First-principles data

1. Ba3Si4 (P42/mnm): r2SCAN (remark: without LO-TO splitting) top optical phonon 448 cm-1
2. TaRh (Pmma, orthorhombic): AM05 density of states within about 0.2 eV of the Fermi level 0.928 states/eV per atom, mean Fermi velocity 4.210 10⁵ m/s
3. In2Al3PAs4 (I-4m2, tetragonal), at 4 GPa: PBEsol (remark: without LO-TO splitting) top optical phonon 422 cm-1
4. C14H10N2NiO4S4 (P-1, triclinic): r²SCAN+rVV10 electron density of states mass 2.2 m_e, effective density of conduction states at 300 K 8.1e+19 per cm³, distance to the next conduction band 0.71 eV, hole mass 19 m_e, hole density of states mass 14 m_e, effective density of valence states at 300 K 1.3e+21 per cm³
5. Sr3MgIn (Cmcm, orthorhombic): r2SCAN elastic constant (C11) 45.7 GPa, elastic constant (C12) 14.8 GPa, elastic constant (C13) 3.4 GPa, elastic constant (C22) 29.2 GPa, elastic constant (C23) 14.2 GPa, elastic constant (C33) 44.9 GPa
6. K2UW2O10 (Pnma, orthorhombic): r2SCAN electron density of states mass 12 m_e, effective density of conduction states at 300 K 1.1e+21 per cm³, distance to the next conduction band 0.00 eV, hole mass 4.7 m_e, hole density of states mass 6.8 m_e, effective density of valence states at 300 K 4.5e+20 per cm³
7. TiSiO4 (Cmmm, orthorhombic): PBEsol hole mass (harmonic mean over directions) 1.791 m_e, shear modulus (Hill average) 149.7 GPa, Young's modulus (Hill average) 375.9 GPa, Poisson's ratio (Hill average) 0.256, longitudinal speed of sound in a polycrystal 10.35 km/s
8. K3Y3ZrSe8 (R-3m, rhombohedral): r²SCAN+rVV10 energy of formation -1.95 eV/atom